Simulation summary

- Na3La2ScSe6 in C2/m: r2SCAN+rVV10 formation energy from the elements -1.93 eV per atom
- Pt2PbSn in Fdd2: optB88-vdW (remark: doubtful: it includes the strain energy of another functional's geometry) formation energy from the elements -0.40 eV per atom
- C$_{15}$H$_{18}$Cl$_2$O$_3$ in No. 2: r2SCAN+rVV10 formation energy from the elements -0.26 eV per atom
- RhNiLa in No. 74: r²SCAN formation energy from the elements -0.54 eV per atom
- ordered Mg$_{0.5}$Zn$_{0.5}$Au in No. 194: r²SCAN formation energy from the elements -0.43 eV per atom
- ordered ZnTe$_{0.5}$Se$_{0.5}$ in No. 122: r2SCAN+rVV10 formation energy from the elements -0.67 eV per atom
- NpTl$_9$Te$_6$ in No. 87: r2SCAN+rVV10 formation energy from the elements -0.52 eV per atom
- InTbS$_2$ in No. 166: GGA-PBEsol formation energy from the elements -1.40 eV per atom